Computed values

We ran r2SCAN+rVV10 on Ba$_{8}$Rh$_{2}$Pt (No. 12) and found that its shear modulus is 5 GPa and its modulus of elasticity in tension is 14 GPa.
When Sr4Au3Sn (Pmm2) is calculated with r2SCAN meta-GGA, the shear modulus is 16.4 GPa, the modulus of elasticity in tension is 43.2 GPa, the Poisson's ratio is 0.32, the D$_{calc}$ is 7.14 g cm⁻³, the bulk modulus of elasticity is 38.9 GPa and the elastic anisotropy (universal index) is 0.73.
We ran r2SCAN meta-GGA on LiCu2 (Immm) and found that its shear modulus is 32 GPa and its modulus of elasticity in tension is 85 GPa.
When Mn4BiSb3 (Pmm2) is calculated with r2SCAN meta-GGA, the shear modulus is 31.7 GPa, the modulus of elasticity in tension is 78.9 GPa, the Poisson's ratio is 0.25, the D$_{calc}$ is 7.39 g cm⁻³, the bulk modulus of elasticity is 50.0 GPa and the elastic anisotropy (universal index) is 0.57.
When SnSb$_{7}$ (No. 6) is calculated with r2SCAN+rVV10, the shear modulus is 22.5 GPa, the modulus of elasticity in tension is 56.4 GPa, the Poisson's ratio is 0.25, the D$_{calc}$ is 6.62 g cm⁻³, the bulk modulus of elasticity is 34.6 GPa and the elastic anisotropy (universal index) is 1.2.
When orthorhombic La$_{2}$CoO$_{4}$ (No. 64) is calculated with r2SCAN+U, the shear modulus is 62 GPa and the modulus of elasticity in tension is 162 GPa.
We ran r2SCAN+rVV10 on difluorochloronium hexafluoroarsenate (No. 15) and found that its shear modulus is 6.6 GPa, its modulus of elasticity in tension is 17.3 GPa, its Poisson's ratio is 0.30, its D$_{calc}$ is 3.15 g cm⁻³, its bulk modulus of elasticity is 14.3 GPa and its elastic anisotropy (universal index) is 3.0. When (ClF2)(AsF6) (monoclinic) is measured, the density is 2.874 g/cm³ (single crystal, X-ray density, single-crystal X-ray diffraction).
When Y$_{8}$Ge$_{3}$PSe$_{4}$ (No. 166) is calculated with r2SCAN meta-GGA, the shear modulus is 51.6 GPa, the modulus of elasticity in tension is 126 GPa, the Poisson's ratio is 0.22, the D$_{calc}$ is 5.36 g cm⁻³, the bulk modulus of elasticity is 74.8 GPa and the elastic anisotropy (universal index) is 0.39.
When BaMnS$_{3}$ (No. 62) is calculated with r2SCAN meta-GGA, the shear modulus is 18.5 GPa, the modulus of elasticity in tension is 48.9 GPa, the Poisson's ratio is 0.32, the D$_{calc}$ is 4.25 g cm⁻³, the bulk modulus of elasticity is 45.0 GPa and the elastic anisotropy (universal index) is 1.9.
We ran r2SCAN meta-GGA on Sr2Cu3InGa4 (P-4m2) and found that its shear modulus is 34.6 GPa, its modulus of elasticity in tension is 88.6 GPa, its Poisson's ratio is 0.28, its D$_{calc}$ is 6.34 g cm⁻³, its bulk modulus of elasticity is 66.9 GPa and its elastic anisotropy (universal index) is 0.49.
When Ba$_{3}$Fe$_{2}$Ge$_{4}$O$_{14}$ (No. 5) is calculated with r2SCAN+U, the shear modulus is 35.6 GPa, the modulus of elasticity in tension is 94.4 GPa, the Poisson's ratio is 0.33, the D$_{calc}$ is 5.17 g cm⁻³, the bulk modulus of elasticity is 88.3 GPa and the elastic anisotropy (universal index) is 1.2.
We ran r2SCAN meta-GGA on Y$_{11}$Al$_{2}$Ge$_{8}$ (No. 139) and found that its shear modulus is 44.8 GPa, its modulus of elasticity in tension is 112 GPa, its Poisson's ratio is 0.25, its D$_{calc}$ is 5.41 g cm⁻³, its bulk modulus of elasticity is 76.0 GPa and its elastic anisotropy (universal index) is 0.17.
When Pd2TiTe3 (P21/m) is calculated with r2SCAN+rVV10, the shear modulus is 15.1 GPa, the modulus of elasticity in tension is 39.6 GPa, the Poisson's ratio is 0.31, the D$_{calc}$ is 7.30 g cm⁻³, the bulk modulus of elasticity is 32.9 GPa and the elastic anisotropy (universal index) is 1.9.
We ran r2SCAN meta-GGA on MoPd$_{9}$Au$_{2}$ (No. 123) and found that its shear modulus is 55.8 GPa, its modulus of elasticity in tension is 152 GPa, its Poisson's ratio is 0.36, its D$_{calc}$ is 13.1 g cm⁻³, its bulk modulus of elasticity is 185 GPa and its elastic anisotropy (universal index) is 1.2.
We ran r2SCAN meta-GGA on Pd2As (Cmc21) and found that its shear modulus is 31.6 GPa, its modulus of elasticity in tension is 87.6 GPa, its Poisson's ratio is 0.38, its D$_{calc}$ is 10.2 g cm⁻³, its bulk modulus of elasticity is 118 GPa and its elastic anisotropy (universal index) is 1.5. As measured, Pd2As (palladoarsenide, P2/m) has a density of 10.4 g/cm³.
When Mg$_{2}$FeIr$_{5}$B$_{2}$ (No. 127) is calculated with r2SCAN meta-GGA, the shear modulus is 122 GPa and the modulus of elasticity in tension is 313 GPa.